Computed values

[r²SCAN+rVV10 with HSE06 band edges] Mg2HgSe3 in Cc, antisite Mg on the Hg sublattice, growth conditions giving the lowest defect formation energy: defect formation energy at the valence band maximum (q = 0) = -0.05 eV
[r²SCAN with HSE06 band edges] La4Si2O7Se3 in I4_1/amd, N dopant on a Se site, 4b site (0, 0.25, 0.38), under growth conditions most favorable to the defect (remark: further charges may be stable): defect formation energy at the valence band maximum (q = 0) = 3.81 eV, defect formation energy at the valence band maximum (q = -1) = 4.48 eV